DFT results

formula, symmetry, method, result
CaPd3Si2, P6/mmm, r2SCAN meta-GGA, hull distance 63 meV per atom; cohesive energy (E_coh) 4.70 eV atom⁻¹; N(EF) 0.45 per eV per atom; γ_band 6.36 mJ/(mol K²); crystallographic density Dx 6.75 g/cm3
ScNbRh6, Fm-3m, r2SCAN meta-GGA, hull distance 0.0 meV per atom; cohesive energy (E_coh) 6.01 eV atom⁻¹; N(EF) 0.60 per eV per atom; γ_band 11.36 mJ/(mol K²); crystallographic density Dx 10.75 g/cm3
CaScAu₄Al₂, "R-3m, no. 166", r2SCAN meta-GGA, hull distance 84 meV per atom; cohesive energy (E_coh) 4.05 eV atom⁻¹; N(EF) 0.38 per eV per atom; γ_band 7.12 mJ/(mol K²); crystallographic density Dx 10 g/cm3; formation energy with SOC -0.696 eV atom⁻¹
Y₂Ag₂Si₃, "Cmcm, no. 63", r2SCAN meta-GGA, hull distance 0.0 meV per atom; cohesive energy (E_coh) 4.57 eV atom⁻¹; N(EF) 0.24 per eV per atom; γ_band 4.06 mJ/(mol K²); crystallographic density Dx 5.91 g/cm3